MoO₁₁TaVW (R3m)
functional: PBE+D3(BJ)
cell volume (hexagonal axes, Z = 3): 672.7 Å³

HHgS (P2₁/c)
functional: r2SCAN+rVV10
cell volume (Z = 4): 234.6 Å³

Ag₃Mg₅ (Im3̄m)
functional: r2SCAN
cell volume (16 atoms): 301.3 Å³

A15 GeV₃
functional: TM
cell volume (8 atoms): 105.6 Å³

Ti2Ta4VCr11 (P-3m1)
functional: r2SCAN
cell volume (Z = 1): 245.0 Å³

Ga₄LiMgRh₈Zn₂ (I4/mmm)
functional: PBEsol
cell volume (Z = 2): 422.6 Å³
volume per atom: 13.21 Å³

IIrSb (P3̄m1)
functional: r2SCAN+rVV10
cell volume: 163.3 Å³
number of atoms in the cell: 6

BaSr2Ca3 (P4/mmm)
functional: PET-MAD-S 1.6 (machine-learned potential)
cell volume (6 atoms): 302.7 Å³

AgAl₂Cu (P3m1)
functional: PBEsol
cell volume: 59.86 Å³
number of formula units Z: 1

VSi (Amm2)
functional: PBEsol
cell volume (Z = 2): 51.25 Å³
volume per atom: 12.81 Å³

AsGa₂In₂P₃ (Pm)
functional: PET-MAD-S 1.6 (machine-learned potential)
cell volume: 188.9 Å³
number of atoms in the cell: 8

AlInZr₆ (Pm3̄)
functional: HSE06
cell volume (8 atoms): 174.4 Å³

Ag₃C₃N₃S₂Te (Cm)
functional: LDA
cell volume (Z = 2): 543.3 Å³
volume per atom: 22.64 Å³

AsFeNi (P6̄2m)
functional: MACE-MPA-0 (machine-learned potential)
remark: not the ground state
cell volume: 116.0 Å³
number of formula units Z: 3

NiSc₆Zn₅ (Immm)
functional: PET-OMat-S (machine-learned potential)
cell volume: 438.6 Å³
number of atoms in the cell: 24

SiTa₃ (P4₂/n)
functional: r2SCAN
cell volume (Z = 8): 537.0 Å³

B₆Ni₂₀Sc₃ (Fm3̄m)
functional: PBE
cell volume (116 atoms): 1199 Å³

CoO (F-43m)
functional: r2SCAN+U
cell volume: 474.8 Å³
number of formula units Z: 20

Cs₃NiO₄ (Imm2)
functional: r2SCAN+rVV10
cell volume: 364.2 Å³
number of atoms in the cell: 16

O₄TiZr (Pmmm)
functional: SevenNet-l3i5 (machine-learned potential)
cell volume: 145.1 Å³
number of atoms in the cell: 12

B6N5P (Cm)
functional: PBE+D3
cell volume (Z = 2): 269.1 Å³
volume per atom: 11.21 Å³

CO₈SiSn₂ (P3m1)
functional: PBEsol
cell volume: 239.8 Å³
number of atoms in the cell: 12

RbAmS2 (R-3m)
functional: r2SCAN+rVV10
cell volume (hexagonal axes): 339.2 Å³
number of formula units Z: 3
volume per atom: 28.27 Å³

BiCs₂O₄Sb (P1)
functional: PBE+D3
cell volume: 607.0 Å³
number of formula units Z: 3

N₄NbV₃ (Pmm2)
functional: PBEsol
cell volume (8 atoms): 71.72 Å³

Au₂GeSSe₂ (Imm2)
functional: r2SCAN
cell volume: 290.1 Å³
number of atoms in the cell: 12

WNb5Al2 (P-4m2)
functional: PET-OMat-S (machine-learned potential)
cell volume (Z = 1): 138.3 Å³

C₄TiY (Pmmm)
functional: SevenNet-0 (machine-learned potential)
cell volume (6 atoms): 56.43 Å³
volume per atom: 9.405 Å³

full-Heusler Co₂GeMn
functional: r2SCAN
cell volume (16 atoms): 183.8 Å³

Al₄GeHfO₁₀ (Amm2)
functional: PBEsol
cell volume: 336.1 Å³
number of formula units Z: 2
volume per atom: 10.50 Å³

GeNi₄Si₃ (Pm)
functional: PBE
cell volume: 100.9 Å³
number of formula units Z: 1

LiFe5O8 (R-3m)
functional: r2SCAN+U
cell volume (hexagonal axes, 42 atoms): 434.7 Å³
volume per atom: 10.35 Å³